1. BiRhSe [P2_13], N on the Se site: r2SCAN with HSE06 band edges transition level ε(+1/0) measured from the VBM 0.38 eV, transition level ε(+1/0) measured down from the CBM 0.33 eV, transition level ε(0/-1) measured from the VBM 0.53 eV, transition level ε(0/-1) measured down from the CBM 0.18 eV
2. grossular (Ca3Al2Si3O12), Ca monovacancy, in the growth environment that most promotes this defect: r2SCAN with HSE06 band edges (remark: further charges may be stable) E_form at the VBM (q = -1) 5.30 eV, E_form at the VBM (q = -2) 7.77 eV
3. IrPtSi2 [Pmc21]: PBEsol bulk modulus B_0 218 GPa
4. Fe3Si on GaP(110): r2SCAN with HSE06 band edges (remark: this method failed a lab check: a barrier's change between two contacts on one III–V crystal; this method failed a lab check: a barrier's change between two nitrides or other such compounds on Si or Ge) Schottky barrier Φ_n 0.981 eV, Schottky barrier Φ_p 1.25 eV